Calculated properties

| compound | space group | method | L* | a* (CIELAB colour) | CIE 1976 b* coordinate | CIELAB chroma C* |
|---|---|---|---|---|---|---|
| Sc5Mg4Al | P4/mmm | DFT-r2SCAN | 80 | 0.00 | 0.00 | 0.00 |
| Zr2Rh5Pt | Pbam | DFT-r2SCAN | 75 | 2 | -8 | 8 |
| Hf2ZrPt | P4/mmm | DFT-r2SCAN | 83 | 0.00 | 7 | 7 |
| Mn2C | P-31m | DFT-r2SCAN | 75 | 2 | 2 | 3 |
| BaPtIn2Sn | I4mm | DFT-r2SCAN | 80 | -1 | 5 | 5 |
| LaMgPdZn2 | Imm2 | DFT-r2SCAN | 83 | -4 | 8 | 9 |
| BaRh2Al9 | P6/mmm | DFT-r2SCAN | 82 | -1 | 1 | 2 |
| Ru2InSn | Fm-3m | DFT-r2SCAN | 76 | -3 | 10 | 11 |
| La2PdSn2 | C2/m | DFT-r2SCAN | 73 | -1 | 2 | 3 |
| Ba2PdBi5 | I4mm | r2SCAN+rVV10 | 81 | -1 | 8 | 8 |
| LaNi3 | R-3m | DFT-r2SCAN | 78 | 2 | -1 | 3 |
| Pt2Cu3Zn4 | C2/m | DFT-r2SCAN | 86 | 4 | 14 | 15 |